Simulation summary

crystal; space group; functional; remark; magnetic moment [μB per formula unit]
Li2MnVF10; P-1; r²SCAN; another spin order may be lower; 4.00
AlAs; -; HSE06; -; 0.00
DyMnAl; Imma; r²SCAN; 4f moments left out; 0.00
Y2CoNi4Ge3; P-4m2; optB88-vdW; "doubtful; another spin order may be lower"; 1.86
BaPbCdF6; P3m1; r²SCAN+U; -; 0.00
BeSc2S4; Pnma; r²SCAN; -; 0.00
CsNa2BO3; Pmmn; r²SCAN; -; 0.00
Ru2ZrSn; Fm-3m; r²SCAN; -; 0.00
Mn2Fe2PdCo; P2/m; PBEsol+SOC; another spin order may be lower; 14.07
VAl2Sn3; C2221; PBE; -; 0.00
Ce5Ge3C; Pm; r²SCAN; -; 4.00
cubic CrN; -; rev-vdW-DF2; in its own antiferromagnetic order; 0.00
Fe3Al2B2; Cmmm; r²SCAN; other calculations of this phase find no net moment; 2.36
trechmannite (AgAsS2); -; r²SCAN+rVV10; -; 0.00
CuTaS2; P63mc; PBE; -; 0.00
Ni4P2O9; Pnma; PBEsol+U; another spin order may be lower; 8.00
ZnCrTeO6; P-31c; r²SCAN; -; 2.00
ZrTiTa2; F-43m; r²SCAN; -; 1.4
LiYCd2Te4; P-3m1; r²SCAN+rVV10; -; 0.00
LiCd2Al5Te10; I-4; r²SCAN+rVV10; -; 0.00
AgNiTe2; R-3m; r²SCAN; -; 0.54
CsKTeO3; P-3m1; r²SCAN; -; 0.00
Sr3PbI8; P63mc; r²SCAN; -; 0.00
PdRuMoO6; Pc; r²SCAN; -; 0.14
CsSc10Te12; P21/m; r²SCAN; -; 0.00
VF3; Fd-3m; r²SCAN+U; -; 2.0
Tl3MnFeSe4; C2; r²SCAN; -; 0.00
TlSn2TeSe2; Imm2; r²SCAN; -; 0.00
Ca2CoPdO5; Cmc21; r²SCAN+U; -; 0.00
Fe4AlGeO8; F-43m; PBEsol; another spin order may be lower; 17.00
YScSi3; Cmcm; r²SCAN; -; 0.00
Sc5Bi3; P63/mcm; r²SCAN+rVV10; the magnetic order is undecided; 1.42